Crystal, Symmetry, Case, Theory, Remark, Highest zone-center phonon frequency [cm⁻¹]
Hf₂N, "P4₂/mnm, No. 136", +3.6% biaxial strain in the (001) plane, r2SCAN, without LO-TO splitting, 542
LaNi₂Si₂, "I4/mmm, No. 139", -, PBEsol, without LO-TO splitting, 342
Na₂CuSbS₄, "I4̄2m, No. 121", -, r2SCAN, without LO-TO splitting, 381
defect chalcopyrite ZnGa₂Te₄, -, -, r2SCAN+rVV10, without LO-TO splitting, 217